* LaPtAuAl5 [No. 44]: r²SCAN R(450 nm) 61 %, R(550 nm) 59 %, R(633 nm) 57 %, R(650 nm) 56 %
* InP, interstitial Al (Al_i): r2SCAN+rVV10 with HSE06 band edges number of unpaired electrons in the +3 charge state 0.00, number of unpaired electrons in the +2 charge state 1, number of unpaired electrons in the +1 charge state 0.00
* ordered Cd0.4Zn0.6In0.2Ga0.8AsS [No. 25]: an optimally tuned hybrid with spin-orbit coupling computed energy gap 1.2 eV
* LaCuZn11 [No. 12]: r²SCAN N(EF) 0.24 per eV per atom
* ZnAl2B28 [No. 1], electrons: HSE06+SOC thermoelectric power (TEP) at room temperature with doping of 1e+18 per cubic centimetre -542 μV K⁻¹, thermoelectric power (TEP) at room temperature with doping of 1e+19 per cubic centimetre -345 μV K⁻¹, thermoelectric power (TEP) at room temperature with doping of 1e+20 per cubic centimetre -162 μV K⁻¹, thermoelectric power (TEP) at room temperature with doping of 1e+21 per cubic centimetre -36 μV K⁻¹
* dolomite (CaMg(CO3)2), substitutional Co impurity at the Mg site (CoMg): r2SCAN with HSE06 band edges (2+/1+) thermodynamic transition level below the conduction band edge 6.91 eV, (1+/0) thermodynamic transition level above the valence band edge 1.92 eV, (1+/0) thermodynamic transition level below the conduction band edge 5.29 eV, (0/1−) thermodynamic transition level above the valence band edge 5.34 eV, (0/1−) thermodynamic transition level below the conduction band edge 1.87 eV
* CrSbS3 [No. 62]: r2SCAN+rVV10 zz component of the Cr electric-field-gradient tensor in its principal axis system 1.24 ×10²¹ V/m², asymmetry parameter η of the Cr EFG tensor 0.98, magnitude of CQ(Cr) 4.50 MHz, frequency of the uppermost Cr NQR line 2.58 MHz, zz component of the Sb electric-field-gradient tensor in its principal axis system -20.5 ×10²¹ V/m², asymmetry parameter η of the Sb EFG tensor 0.13
* SrIrSbO6 [P-31c]: r²SCAN VB1–VB2 splitting in the spin channel of the VBM 0.45 eV
* Ti3PdO [I4/mcm]: r²SCAN second-order elastic constant C11 283 GPa, second-order elastic constant C12 136 GPa, second-order elastic constant C13 130 GPa, second-order elastic constant C33 228 GPa, second-order elastic constant C44 39.1 GPa, second-order elastic constant C66 95.8 GPa
* LiMg3AlTe5 [No. 21], substitutional Na impurity at the Mg site (NaMg): r2SCAN, against HSE06's band edges acceptor transition level of the dopant relative to the valence-band maximum 0.86 eV, depth of the defect's deepest level from the nearer band edge 0.86 eV
* NaMnBr4 [No. 15]: r2SCAN+U+rVV10 average electron effective mass 3.30 m₀
* Zr4RhBi2 [No. 140]: r²SCAN CIE 1976 lightness 74, color coordinate a* 2, CIELAB yellow-blue coordinate b* 3, chroma C* 4